PET-OMat-S (machine-learned potential) gives AgFeS2 in I-4 a cell volume of 322.8 Å³ and a number of atoms in the cell of 16.
r2SCAN gives LiRuRhGe in F-43m a unit-cell volume of 202.2 Å³ and a number of formula units Z of 4.
r2SCAN+SOC predicts that CaMgAg4Se8 in I-4 has a volume of the unit cell (28 atoms) of 656.7 Å³.
PBE+U gives Na3Mn2TaO6 in Fddd a unit cell volume of 1147 Å³ and a number of formula units Z of 8.
r2SCAN+rVV10 gives bismuth monotelluride (BiTe) in Fm-3m a cell volume V (Z = 4) of 266.0 Å³.
HSE06 gives CaMnO2 in R-3m a unit cell volume (hexagonal axes, Z = 3) of 146.9 Å³.
r2SCAN gives Ag3InGeO5 in P-1 a volume of the unit cell (20 atoms) of 272.0 Å³ and a volume per atom of 13.60 Å³.
SevenNet-0 (machine-learned potential) gives Sr2HfNbO6 in P4/mmm a unit cell volume of 139.4 Å³ and a number of atoms in the cell of 10.
PBEsol gives wurtz-stannite Ag2CdSiS4 a unit cell volume of 344.0 Å³ and a number of formula units Z of 2.
optB88-vdW predicts that Ni2Ge in P63/mmc has a unit cell volume (Z = 2) of 72.74 Å³.
PBEsol predicts that SiSn in I-4m2 has a volume of the conventional unit cell of 84.07 Å³ and a number of formula units Z of 2.
PBEsol predicts that Pt2Ni4Al3Ge3 in I4/mmm has a volume of the unit cell (24 atoms) of 310.2 Å³.
GFN1-xTB (tight binding) gives In3Ga5As8 in Pm a volume of the unit cell of 390.8 Å³ and a number of formula units Z of 1.
HSE06 predicts that Ru6PtNi2 in P-3m1 has a unit cell volume of 117.2 Å³ and a number of formula units Z of 1.
r2SCAN+U predicts that potassium ferrite (KFeO2) in Pna2_1 has a unit cell volume of 257.4 Å³, a number of atoms in the cell of 16 and a volume per atom of 16.09 Å³.
r2SCAN gives Na3Rh2US6 in C2/m a unit cell volume of 459.8 Å³ and a number of atoms in the cell of 24.
r2SCAN predicts that In2PAs in P-4m2 has a volume of the unit cell (4 atoms) of 108.3 Å³.
r2SCAN+rVV10 predicts that Sc4Se5 in C2/c has a cell volume V (72 atoms) of 1575 Å³.
r2SCAN+D3(BJ) gives Pt3SSe5 in P3m1 a unit-cell volume (9 atoms) of 185.5 Å³ and a volume per atom of 20.62 Å³.
BEEF-vdW gives CaZrB4 in P6/mmm a cell volume of 67.24 Å³ and a number of atoms in the cell of 6.
r2SCAN gives CaGa2 in P6_3/mmc a conventional cell volume of 125.9 Å³ and a number of atoms in the cell of 6.
PBEsol gives CoNi3Ge2 in P4mm a unit cell volume (Z = 1) of 70.95 Å³ and a volume per atom of 11.83 Å³.
LDA predicts that titanium oxybromide (TiOBr) in Pmmn has a unit cell volume (6 atoms) of 100.4 Å³ and a volume per atom of 16.73 Å³.
PBEsol predicts that VReOs6 in P-6m2 has a cell volume (8 atoms) of 110.8 Å³.
OFR2 predicts that nickel disilicide (NiSi2) in P4/mmm has a unit cell volume of 38.92 Å³ and a number of formula units Z of 1.
r2SCAN+rVV10 gives Cs2AgRhCl6 in P-3m1 a unit-cell volume of 275.8 Å³ and a number of formula units Z of 1.
r2SCAN+rVV10 gives AgMnIn2Te4 in Fmm2 a unit cell volume (Z = 4) of 1073 Å³.
r2SCAN+rVV10 predicts that YAgTe2 in P3m1 has a volume of the unit cell (4 atoms) of 125.3 Å³.
PBEsol predicts that magnesium boron nitride (Mg3BN3) in P4/mmm has a volume of the conventional unit cell (7 atoms) of 74.50 Å³.
r2SCAN gives Cs2ZnCl2F3 in Cmmm a cell volume V (Z = 2) of 364.8 Å³ and a volume per atom of 22.80 Å³.
PBEsol gives ScGa6AlN8 in P-42m a unit cell volume of 185.5 Å³ and a number of formula units Z of 1.
r2SCAN predicts that Hf2B in P-3m1 has a conventional cell volume of 54.21 Å³ and a number of formula units Z of 1.